Simulation summary

PBEsol with spin–orbit coupling gives Ir2Si in Pnma a superconducting gap Δ of 0.072 meV, a London magnetic penetration depth of 87 nm, a coherence length in the superconducting state of 570 nm, a Sommerfeld constant γ including the electron-phonon factor (1 + λ) of 4.8 mJ/(K² mol of formula units), a density of states at the Fermi level for both spins of 0.48 per eV per atom and an unscreened plasma frequency of 2.7 eV. PBEsol predicts that Ca3Rh2Ga3 in Pnma has a superconducting gap Δ of 0.034 meV, a London magnetic penetration depth of 120 nm, a coherence length in the superconducting state of 1000 nm, a Sommerfeld constant γ including the electron-phonon factor (1 + λ) of 14 mJ/(K² mol of formula units), a density of states at the Fermi level for both spins of 0.53 per eV per atom and an unscreened plasma frequency of 1.9 eV. r2SCAN gives Ge2Rh2Y in I4/mmm a superconducting gap Δ of 0.065 meV, a London magnetic penetration depth of 57 nm, a coherence length in the superconducting state of 1000 nm, a Sommerfeld constant γ including the electron-phonon factor (1 + λ) of 9.4 mJ/(K² mol of formula units), a density of states at the Fermi level for both spins of 0.56 per eV per atom and an unscreened plasma frequency of 4.1 eV. r2SCAN gives Hf2PdSb3 in P-4m2 a superconducting gap Δ of 0.25 meV, a relative width of the superconducting gap distribution of 47 %, a London magnetic penetration depth of 63 nm, a coherence length in the superconducting state of 280 nm, a Sommerfeld constant γ including the electron-phonon factor (1 + λ) of 10 mJ/(K² mol of formula units) and a density of states at the Fermi level for both spins of 0.45 per eV per atom. r2SCAN gives MgIn3 in Pm-3m a superconducting gap Δ of 0.17 meV, a relative width of the superconducting gap distribution of 43 %, a London magnetic penetration depth of 28 nm, a coherence length in the superconducting state of 1200 nm, a Sommerfeld constant γ including the electron-phonon factor (1 + λ) of 4.8 mJ/(K² mol of formula units) and a density of states at the Fermi level for both spins of 0.32 per eV per atom. r2SCAN gives ThMg2 in Fd-3m a superconducting gap Δ of 0.26 meV, a relative width of the superconducting gap distribution of 53 %, a London magnetic penetration depth of 69 nm, a coherence length in the superconducting state of 200 nm, a Sommerfeld constant γ including the electron-phonon factor (1 + λ) of 9.3 mJ/(K² mol of formula units) and a density of states at the Fermi level for both spins of 0.79 per eV per atom. PBEsol with spin–orbit coupling predicts that orthorhombic CW2 has a superconducting gap Δ of 0.87 meV, a relative width of the superconducting gap distribution of 24 %, a London magnetic penetration depth of 60 nm, a coherence length in the superconducting state of 57 nm, a Sommerfeld constant γ including the electron-phonon factor (1 + λ) of 6.4 mJ/(K² mol of formula units) and a density of states at the Fermi level for both spins of 0.53 per eV per atom. r2SCAN gives V3GeC in Cmcm a superconducting gap Δ of 0.18 meV, a relative width of the superconducting gap distribution of 63 %, a London magnetic penetration depth of 77 nm, a coherence length in the superconducting state of 230 nm, a Sommerfeld constant γ including the electron-phonon factor (1 + λ) of 9.3 mJ/(K² mol of formula units) and a density of states at the Fermi level for both spins of 0.54 per eV per atom.